Computed values

Compound; Space group; Theory; Result
La3Al5O12; Ia-3d; HSE06; "conventional cell volume 1898 Å³; number of atoms in the cell 160"
α-Sn; Fd-3m; LDA; "conventional cell volume 271.7 Å³; number of atoms in the cell 8"
monoclinic Hg2Be3Se3Te2; Cm; SevenNet-0 (machine-learned potential); "conventional cell volume 481.3 Å³; number of formula units Z 2"
B2 LaMg; Pm-3m; PET-OMat-S (machine-learned potential); "conventional cell volume 62.53 Å³; number of atoms in the cell 2; volume per atom 31.26 Å³"
trigonal Na2SrSe2; P-3m1; r²SCAN+rVV10; "conventional cell volume 136.6 Å³; number of atoms in the cell 5; volume per atom 27.32 Å³"
monoclinic Li2NiV2O7; P21; PBE+U; "conventional cell volume 378.5 Å³; number of formula units Z 2"
cubic Mn; Pm-3n; SevenNet-l3i5 (machine-learned potential); conventional cell volume (8 atoms) 88.48 Å³
monoclinic Sc2Ti2Ni8AlGa3; Cm; r2SCAN; "conventional cell volume (32 atoms) 437.2 Å³; volume per atom 13.66 Å³"
tetragonal Sc2LaCu; P4mm; PET-OMat-S (machine-learned potential); "conventional cell volume (Z = 1) 97.05 Å³; volume per atom 24.26 Å³"
HfTa5Mo6; Immm; r²SCAN+rVV10; "conventional cell volume 401.0 Å³; number of atoms in the cell 24; volume per atom 16.71 Å³"
hexagonal SrCaPd4Ge2; P-6m2; r2SCAN; "conventional cell volume 165.4 Å³; number of formula units Z 1"
monoclinic Li3Co2Fe2O8; C2/m; r²SCAN+U; "conventional cell volume 272.7 Å³; number of atoms in the cell 30; volume per atom 9.090 Å³"